DFT results

r2SCAN predicts that Ca3Cr2Si4O14 [C2/c, #15] has a total magnetic moment of 0.00 μB/formula unit.

r²SCAN+rVV10 gives EuSn3I8 [R-3m, #166] a total magnetic moment of 7.00 μB/formula unit.

PBEsol+U gives GdTeSe2O [P4/nmm, #129] (remark: another spin order may be lower) a total magnetic moment of 7.00 μB/formula unit.

r²SCAN+D4 gives Al(OH)3 [P1, #1] a total magnetic moment of 0.00 μB/formula unit.

AM05 gives gamma′-Fe4C a total magnetic moment of 8.13 μB/formula unit.

PBE predicts that OsGaAl [Fdd2, #43] has a total magnetic moment of 0.00 μB/formula unit.

PBE predicts that CeB2C2 [P4/mbm] has a total magnetic moment of 0.68 μB/formula unit.

r²SCAN+rVV10 predicts that NbTeI3 [P2/c, #13] has a total magnetic moment of 0.00 μB/formula unit.

r2SCAN predicts that Lu4SnCN2 [P3m1] has a total magnetic moment of 0.00 μB/formula unit.

r²SCAN+U gives CaW3O9 [P21/m] a total magnetic moment of 2.00 μB/formula unit.

r²SCAN+rVV10 gives BaPrAuS3 [Cmcm, #63] (remark: 4f moments left out) a total magnetic moment of 0.00 μB/formula unit.

PBEsol gives MnPd4Cu3 [P4/mmm, #123] (remark: other calculations of this phase find no net moment) a total magnetic moment of 4.55 μB/formula unit.

r2SCAN gives NbCo4Al5 [P4/mmm] a total magnetic moment of 0.00 μB/formula unit.

r2SCAN gives Bi2S6O21 [P-1, #2] a total magnetic moment of 0.00 μB/formula unit.

r2SCAN gives Li3CuZn2In2 [I-4m2, #119] a total magnetic moment of 0.00 μB/formula unit.

r2SCAN predicts that KRh5P3 [Cmcm, #63] has a total magnetic moment of 0.00 μB/formula unit.

r²SCAN+rVV10 gives Ba7SrAu3 [Cm] a total magnetic moment of 0.56 μB/formula unit.

r²SCAN+rVV10 predicts that RbGaGe4Se10 [P-1] has a total magnetic moment of 0.00 μB/formula unit.

r2SCAN gives Ta3Au4N2 [P63/mmc, #194] a total magnetic moment of 0.00 μB/formula unit.

r²SCAN+rVV10 gives Mg3Se4 [P-3m1, #164] a total magnetic moment of 0.00 μB/formula unit.

r²SCANh predicts that A15 Nb3Au has a total magnetic moment of 1.50 μB/formula unit.

r²SCAN+U+rVV10 gives Rb7Mn2I11 [Cc, #9] (remark: the magnetic order is undecided) a total magnetic moment of 0.00 μB/formula unit.

PBE gives MnFe2 [P-3m1] (remark: another spin order may be lower) a total magnetic moment of 5.05 μB/formula unit.

TM predicts that LaGdY2Bi2 [C2/m, #12] (remark: another spin order may be lower) has a total magnetic moment of 7.88 μB/formula unit.

r2SCAN gives SrLuScO4 [Cmcm, #63] a total magnetic moment of 0.00 μB/formula unit.

r2SCAN gives Ra2Pd2Au [Cmce, #64] a total magnetic moment of 0.00 μB/formula unit.

r2SCAN predicts that Fe2Ge [Pbcm] has a total magnetic moment of 4.99 μB/formula unit.

r2SCAN gives Sc2GeSe [R-3m, #166] a total magnetic moment of 0.00 μB/formula unit.

HSE06 predicts that CaLu2(NO3)8 [I-4, #82] has a total magnetic moment of 0.00 μB/formula unit.

r2SCAN predicts that VCrH3 [Cm] has a total magnetic moment of 0.00 μB/formula unit.

r²SCAN+rVV10 predicts that KAgFeTe2 [I-4m2, #119] has a total magnetic moment of 0.00 μB/formula unit.

WC gives Sr2ZrRuO6 [C2/m, #12] (remark: another spin order may be lower) a total magnetic moment of 1.97 μB/formula unit.